Simulation summary

According to CHGNet 0.3.0 (machine-learned potential), Ba2ZnUO6 (space group Fm-3m) has a unit cell volume of 611.9 Å³, a number of atoms in the cell of 40 and a volume per atom of 15.30 Å³.
According to r2SCAN, cubic Fe2AlSn (space group Fm-3m) has a unit cell volume (16 atoms) of 225.6 Å³.